B3P2Sb (space group Imm2); PBEsol; volume of the unit cell 160.6 Å³; number of formula units Z 2
Sn₃Zr₈Ge (space group P422); PET-OMat-S (machine-learned potential); unit cell volume 268.3 Å³; number of formula units Z 1; volume per atom 22.36 Å³